Crystal, Space group, Functional, Result
trigonal TlCeNiF₆, No. 163, r2SCAN+U shifted to the HSE06 gap, static refractive index n(0) 1.53; optical dielectric constant 2.34; RI at 589 nm 1.54; Δn (long-wavelength limit) 0.023; birefringence value (Δn) at λ = 589 nm 0.024; Abbe number 60
Cu2SnF8, C2/m, r2SCAN+U, 3d orbital population per Cu atom (occupied states) 9.1; occupied Cu 3d band centre relative to the VBM -3.01 eV; 5s orbital population per Sn atom (occupied states) 0.5; occupied Sn 5s band centre relative to the VBM -7.60 eV; 5p orbital population per Sn atom (occupied states) 0.6; occupied Sn 5p band centre relative to the VBM -4.99 eV
NiRh2Te4, Fd-3m, r2SCAN, unscreened intraband plasma energy 1.92 eV; ħω of the lowest plasmon 18.01 eV; solar-weighted absorptance of an optically thick sample 47 %; fraction of daylight transmitted by a 10-nm-thick film 25 %; ⟨ε2^inter⟩ (800–2500 nm) 38
tetragonal Mg₂AgAu₃, No. 123, r2SCAN, elastic constant C11 110 GPa; elastic constant C12 95.5 GPa; elastic constant C13 98.8 GPa; elastic constant C33 111 GPa; elastic constant C44 56.5 GPa; elastic constant C66 58.2 GPa
monoclinic TaAsO₄, No. 7, r2SCAN, calculated smallest direct gap 3.25 eV; calculated Eg^SOC 3.02 eV
Ba5In5O12, P-1, r2SCAN, ρ_calc 6.45 g/cm³; energy relative to competing phases 76 meV per atom; E_coh 4.78 eV atom⁻¹; density of states at the Fermi energy 0.08 per eV per atom
tetragonal Sc₁₂MgAl₃, No. 123, r2SCAN, magnetic moment per atom 0.43 μB/atom
Si(001)–Re₂P interface, -, r2SCAN, interfacial energy 1.51 J m-2